WO3 in P21/c by r²SCAN + SOC → r²SCAN energy gap with spin-orbit interaction 2.17 eV; vs experimental value: WO3 (monoclinic, P21/c): band gap 2.8 eV
Rb2La2CeO6 in C2/m by r²SCAN + SOC → r²SCAN energy gap with spin-orbit interaction 2.57 eV
vysotskite (palladium monosulfide) in P42/m by r²SCAN + SOC → r²SCAN energy gap with spin-orbit interaction 0.17 eV; vs experimental value: band gap 1.6 eV
HgGa2Se3S in P1 by r²SCAN + SOC → r²SCAN energy gap with spin-orbit interaction 1.48 eV
TlSrTaS4 in P21/m by r²SCAN + SOC → r²SCAN energy gap with spin-orbit interaction 2.74 eV
RbKSnO3 in C2/c by r²SCAN + SOC → r²SCAN energy gap with spin-orbit interaction 2.81 eV
TlBrF2 in C2/m by r²SCAN + SOC → r²SCAN energy gap with spin-orbit interaction 1.82 eV
Rb3TeSe in P-6 by r²SCAN + SOC → r²SCAN energy gap with spin-orbit interaction 1.20 eV